First-principles data

Crystal  Space group  Case  Theory  Remark  Result
Ga5Au2Ca  Immm, No. 71  -  r²SCAN  -  Vzz at the Ca nucleus 2.76 ×10²¹ V/m²; electric field gradient asymmetry η at the calcium nucleus 0.02; Ca quadrupolar coupling constant CQ (absolute value) 2.72 MHz; frequency of the uppermost Ca NQR line 0.583 MHz
V4Al2O9  P-3c1, No. 165  -  r²SCAN  -  atomic volume 9.5 Å^3/atom
FeCaTeO6  P-31c, No. 163  -  r2SCAN+U  -  Vzz at the Ca nucleus -2.21 ×10²¹ V/m²; electric field gradient asymmetry η at the calcium nucleus 0.39; Ca quadrupolar coupling constant CQ (absolute value) 2.18 MHz; frequency of the uppermost Ca NQR line 0.460 MHz; Vzz at the Fe nucleus -1.89 ×10²¹ V/m²; electric field gradient asymmetry η at the iron nucleus 0.96
GaCd2AgSe4  Pm, No. 6  p-type transport  r2SCAN with spin–orbit coupling  The undoped crystal's own electrons and holes change the coefficient by 10 μV/K or more up to 10²⁰ per cm³ at 300 K, up to 10²⁰ at 600 K and up to 10²⁰ at 900 K, and the second set's often at heavier doping and lower temperature too. Those values, of which some even have their sign reversed, hang on the gap, and on giving electrons and holes the same relaxation time. r2SCAN usually makes a gap too narrow. HSE06 gives these bands a gap of 0.02 eV  absolute Seebeck coefficient S(T = 300 K) at doping level N = 1e+18 cm⁻³ 16 μV K⁻¹; absolute Seebeck coefficient S(T = 300 K) at doping level N = 1e+19 cm⁻³ 37 μV K⁻¹; absolute Seebeck coefficient S(T = 300 K) at doping level N = 1e+20 cm⁻³ 121 μV K⁻¹; absolute Seebeck coefficient S(T = 300 K) at doping level N = 1e+21 cm⁻³ 28 μV K⁻¹
Pm-3m TiRe(100) on R-3c Zr3O(11-23)  -  -  r2SCAN+rVV10  -  work of separation per unit area 5.43 J m-2; shortest distance across the interface 2.21 Å; contact potential difference 0.72 eV
CmCl3  P63/m  at 300 K  r²SCAN  -  cubic anharmonic force as a percentage of the harmonic force at classical thermal displacements 16; four-phonon scattering as a percentage of all scattering of heat-carrying phonons 5; Wigner coherence term as a percentage of total κL 10
Si0.57Hf0.29Pb0.14O1.86 glass  -  -  r2SCAN+rVV10  a learned potential made the glass  glass-limit thermal conductivity at 300 K from Cahill's formula 0.78 W m-1 K-1; Cahill minimum lattice thermal conductivity κ_min at high temperature 0.84 W m-1 K-1; longitudinal sound velocity 4.15 km s⁻¹; transverse sound velocity 2.43 km s⁻¹
PtCaTeO6  P312, No. 149  -  r²SCAN  -  dE_g/dP 14.6 meV/GPa; computed band-gap deformation potential dE_g/d ln V -1.50 eV; computed direct band gap deformation potential ∂Eg,dir/∂ln V -1.59 eV; incompressibility K 102 GPa
Co3Zr2Sc  P-3m1, No. 164  -  r²SCAN  -  minimum zirconium–cobalt bond distance d_min 2.72 Å; minimum scandium–cobalt bond distance d_min 2.73 Å
P21/m HfS3(001) on P-3m1 HfSe2(0001)  -  -  r2SCAN+rVV10  -  work of separation per unit area 0.269 J m-2; shortest distance across the interface 3.45 Å; interfacial dipole shift -0.0757 eV
KHgPaCl6  P-31c  -  r2SCAN+rVV10  -  E_form -1.91 eV atom⁻¹
MgCa4La  P4/mmm, No. 123  using the SrCa4Mg cell parameters  GGA-PBEsol  -  resistivity ρ at 300 K 83.0 micro-ohm cm
P63mc MoN(10-11) on Cmce BaSiN2(010)  -  -  r2SCAN+rVV10  this method failed a lab check: work of separation  work of separation per unit area 1.20 J m-2
1T-CrSe2  -  -  r2SCAN+rVV10  -  atomic volume 20.3 Å^3/atom
Ag3Cd2  Immm, No. 71  -  HSE  without LO-TO splitting  ω_max(Γ) 136 cm^-1
Mn5Si  R32, No. 155  -  SevenNet-0 (machine-learned potential)  without LO-TO splitting  ω_max(Γ) 267 cm^-1
RuO2  P21/c, No. 14  -  r²SCAN  -  Vzz at the Ru nucleus 10.5 ×10²¹ V/m²; electric field gradient asymmetry η at the ruthenium nucleus 0.86; Ru quadrupolar coupling constant CQ (absolute value) 116 MHz; frequency of the uppermost Ru NQR line 31.5 MHz
RhZrAs  F-43m, No. 216  (210) surface plane  r²SCAN  -  surface energy per unit area 1.92 J m-2
MnAgPO4  P-1, No. 2  (011) surface plane, 4 O termination above Mn  r2SCAN+U  -  sphere-integrated magnetisation of the outermost manganese atoms 4.12 μB
6R-CaGe2  R-3m  -  r2SCAN with spin–orbit coupling  The undoped crystal's own electrons and holes change the coefficient by 10 μV/K or more up to 10²⁰ per cm³ at 300 K, up to 10²⁰ at 600 K and up to 10²⁰ at 900 K, and the second set's often at heavier doping and lower temperature too. Those values, of which some even have their sign reversed, hang on the overlap, and on giving electrons and holes the same relaxation time. r2SCAN can close a real gap. HSE06 gives these bands no gap  intrinsic Seebeck coefficient at 300 K -45 μV K⁻¹; intrinsic Seebeck coefficient at 600 K -65 μV K⁻¹; intrinsic Seebeck coefficient at 900 K -75 μV K⁻¹
tetragonal Mo2N  -  under uniaxial strain of +0.8% in the [110] direction  MACE-MPA-0 (machine-learned potential)  -  strain energy Es 0.531 meV per atom; tension-positive uniaxial stress 1.734 GPa
orthorhombic Co2P  -  -  r²SCAN  -  ε2 at 0.5 eV excluding the intraband (Drude) term 38; ε2 at 0.75 eV excluding the intraband (Drude) term 38; ε2 at 1 eV excluding the intraband (Drude) term 34; ε2 at 1.25 eV excluding the intraband (Drude) term 27; ε2 at 1.5 eV excluding the intraband (Drude) term 26; ε2 at 2 eV excluding the intraband (Drude) term 22
Na2TaSBr5  I4mm  -  TASK  doubtful  electron effective mass 1.33 m0
Ga5Ru2Ba2  P4/mmm, No. 123  -  r²SCAN  -  reflectance at 450 nm 41 %; reflectance at 550 nm 36 %; reflectance at 633 nm 36 %; reflectance at 650 nm 36 %